The Ru_Ge defect in GeO2 glass (arithmetic mean over sites) was studied in HSE06 (remark: this method failed its lab check; a learned potential made the glass; often metastable), where its ε(2−/−) − E_v equals 5.69 eV and its E_c − ε(2−/−) equals -0.46 eV.

Within r2SCAN, RbPt2S3 (R-3m) is found to have an ab-plane hole mass of 1.6 mₑ and a c-axis hole mass m_h,c of 2.6 mₑ.

LiRhF5 (C2/c) was studied in r2SCAN, where its energy above the convex hull equals 18 meV atom⁻¹, its energy of cohesion equals 3.76 eV/atom and its density ρ equals 3.89 g/cc.

Within r2SCAN, 2H-CuInO2 (P63/mmc) (at 600 K) is found to have a phonon thermal conductivity along the a axis of 11 W/m-K, a b-direction phonon thermal conductivity k_ph of 11 W/m-K and a κ_L,c of 18 W/m-K.